DFT-r2SCAN predicts that HfTiOS in R3m has an average DOS within approximately ±0.2 eV of the Fermi level of 0.455 states/eV per atom, a ⟨vF⟩ of 3.860 10⁵ m/s, a direction-averaged ωp of 4.350 eV, an intraband plasma frequency ωp (E ∥ ab) of 4.758 eV, a Drude plasma energy ħω_p along the c axis of 3.392 eV and a directionally averaged resistivity–mean free path product of 13.30 10⁻¹⁶ Ω m².

HSE06+D3(BJ) gives HfNbPtS6 in P3m1 an average DOS within approximately ±0.2 eV of the Fermi level of 0.184 states/eV per atom.

PBEsol+SOC gives Hf2CSe in R-3m an average DOS within approximately ±0.2 eV of the Fermi level of 0.303 states/eV per atom and a ⟨vF⟩ of 3.389 10⁵ m/s.

DFT (LDA) gives TiRh2Al in P4/mmm an average DOS within approximately ±0.2 eV of the Fermi level of 0.753 states/eV per atom and a ⟨vF⟩ of 3.048 10⁵ m/s.

rev-vdW-DF2 gives MnCo in Pnma an average DOS within approximately ±0.2 eV of the Fermi level of 1.117 states/eV per atom.

DFT-PBEsol gives Sc2GaC in R3m (on the lattice of Ti2GaC) an average DOS within approximately ±0.2 eV of the Fermi level of 0.582 states/eV per atom, a ⟨vF⟩ of 3.435 10⁵ m/s, a direction-averaged ωp of 4.276 eV, an intraband plasma frequency ωp (E ∥ ab) of 4.846 eV, a Drude plasma energy ħω_p along the c axis of 2.809 eV and a directionally averaged resistivity–mean free path product of 12.44 10⁻¹⁶ Ω m².

DFT-PBEsol predicts that A15 W (-0.5% uniaxial strain along [110]) (remark: doubtful) has an average DOS within approximately ±0.2 eV of the Fermi level of 0.361 states/eV per atom.

OFR2 gives CGe2Si5 in P3m1 (+0.75% shear strain between [11-20] and [1-100]) an average DOS within approximately ±0.2 eV of the Fermi level of 0.067 states/eV per atom.

vdW-DF3-opt2 predicts that V5Ru3 in P4/mmm (+2.25% biaxial strain in the (001) plane) has an average DOS within approximately ±0.2 eV of the Fermi level of 1.168 states/eV per atom.

rev-vdW-DF2 predicts that VSn2S2Te2Se2 in C2/m has an average DOS within approximately ±0.2 eV of the Fermi level of 0.539 states/eV per atom, a DOS spin polarization near EF of 35.45 % and a largest local magnetic moment (spin contribution) of 0.933 Bohr magnetons.

DFT-PBEsol predicts that Fe3CuN in Pm-3m has an average DOS within approximately ±0.2 eV of the Fermi level of 1.098 states/eV per atom, a DOS spin polarization near EF of -36.45 %, a G_Hill of 95.58 GPa, a Hill Young's modulus EH of 247.5 GPa, an elastic constant C11 of 345.5 GPa and an elastic constant C12 of 128.9 GPa.

r²SCAN+D3(BJ) predicts that InGa3NAs3 in Pm has an average DOS within approximately ±0.2 eV of the Fermi level of 0.031 states/eV per atom.

DFT-HSE06 gives CaAu2AgZn2 in P-3m1 (-1% biaxial strain in the (0001) plane) an average DOS within approximately ±0.2 eV of the Fermi level of 0.316 states/eV per atom and an average in-plane normal stress (+ tensile, − compressive) of -1.695 GPa.

DFT-PBEsol predicts that Nb5Ru in P4/mmm has an average DOS within approximately ±0.2 eV of the Fermi level of 0.780 states/eV per atom.

DFT-r2SCAN predicts that Pb2Cd3SeTe4 in I4mm (on the lattice of Pb2Zn3SeTe4) has an average DOS within approximately ±0.2 eV of the Fermi level of 0.160 states/eV per atom.

DFT (LDA) gives 1T-PtSe2 in P-3m1 (+0.5% uniaxial strain along [11-20]) an average DOS within approximately ±0.2 eV of the Fermi level of 0.281 states/eV per atom, a ⟨vF⟩ of 4.604 10⁵ m/s, an energy difference ΔE with respect to the unstrained lattice of 0.175 meV atom⁻¹ and a uniaxial tensile stress (negative in compression) of 0.587 GPa.

DFT-r2SCAN predicts that ScTiRh in P4/nmm (on the lattice of ScTiCu) has an average DOS within approximately ±0.2 eV of the Fermi level of 0.917 states/eV per atom, a direction-averaged ωp of 2.509 eV, an intraband plasma frequency ωp (E ∥ ab) of 2.289 eV, a directionally averaged resistivity–mean free path product of 16.48 10⁻¹⁶ Ω m² and a (ρλ)_ab of 17.86 10⁻¹⁶ Ω m².

DFT-HSE06 predicts that the (11-20) surface of In5Te2Se2S in R3m (8.3 Å film) has an average DOS within approximately ±0.2 eV of the Fermi level of 0.203 states/eV per atom.

HSEsol predicts that CoAg5 in Cmmm (remark: not the ground state) has an average DOS within approximately ±0.2 eV of the Fermi level of 0.244 states/eV per atom and a largest local magnetic moment (spin contribution) of 2.066 Bohr magnetons.

HISS gives WMoC2 in Pmm2 an average DOS within approximately ±0.2 eV of the Fermi level of 0.112 states/eV per atom.

DFT (LDA) predicts that IrCu3Al2 in Cmmm has an average DOS within approximately ±0.2 eV of the Fermi level of 0.432 states/eV per atom.

MS-B86bl gives TiPt2 in I4/mmm (on the lattice of HfPt2) an average DOS within approximately ±0.2 eV of the Fermi level of 0.850 states/eV per atom and a ⟨vF⟩ of 2.699 10⁵ m/s.

LDA (VWN) gives MgSc2Ir in P4/mmm (-0.5% biaxial strain in the (110) plane) an average DOS within approximately ±0.2 eV of the Fermi level of 0.658 states/eV per atom and a ⟨vF⟩ of 3.702 10⁵ m/s.

BEEF-vdW gives Nb5Te4 in I4/m (+3.38% shear strain between [001] and [100]) an average DOS within approximately ±0.2 eV of the Fermi level of 0.632 states/eV per atom.